1. Si in Pm-3m, no. 221: PET-OMat-S (machine-learned potential) volume of the unit cell 16.13 Å³, number of atoms in the cell 1
2. CaCu4Al8 in I4/mmm, no. 139: MACE-MPA-0 (machine-learned potential) volume of the conventional unit cell 404.5 Å³, number of atoms in the cell 26, volume per atom 15.56 Å³